Computed values

When Rb$_2$UTa$_3$O$_{12}$ in R$\bar{3}$m is calculated with r2SCAN meta-GGA, the nearest neighbours (Ta–O) is 1.96 Å, the nearest neighbours (U–O) is 2.06 Å and the nearest neighbours (Rb–O) is 3.16 Å. When La$_4$Ag$_3$Au in Pmm2 is calculated with r2SCAN meta-GGA, the nearest neighbours (Ag–Ag) is 3.04 Å, the nearest neighbours (Ag–Au) is 3.09 Å, the nearest neighbours (La–Au) is 3.20 Å and the nearest neighbours (La–Ag) is 3.21 Å. We ran r2SCAN meta-GGA on MgPd$_7$Sb$_2$As$_2$ in I4/mmm and found that its nearest neighbours (Pd–As) is 2.43 Å, its nearest neighbours (Pd–Sb) is 2.68 Å and its nearest neighbours (Mg–Pd) is 2.75 Å. We ran r2SCAN meta-GGA on Sc3VPt12 in P4/mmm and found that its nearest neighbours (Pt–Pt) is 2.74 Å, its nearest neighbours (V–Pt) is 2.74 Å and its nearest neighbours (Sc–Pt) is 2.79 Å. We ran r2SCAN+U on La$_4$CuNiO$_8$ in C2/m and found that its nearest neighbours (Cu–O) is 1.89 Å, its nearest neighbours (Ni–O) is 1.93 Å and its nearest neighbours (La–O) is 2.28 Å. When TiNiRhIn in I$\bar{4}$m2 is calculated with r2SCAN meta-GGA, the nearest neighbours (Ni–In) is 2.71 Å, the nearest neighbours (Ti–Ni) is 2.71 Å and the nearest neighbours (Ti–Rh) is 2.71 Å. When Mg$_5$TiPd$_6$ in Cmmm is calculated with r2SCAN meta-GGA, the nearest neighbours (Mg–Pd) is 2.68 Å and the nearest neighbours (Ti–Pd) is 2.68 Å. When Rb6(AsF6)F6 in R-3 is calculated with r2SCAN meta-GGA, the nearest neighbours (As–F) is 1.74 Å and the nearest neighbours (Rb–F) is 2.69 Å.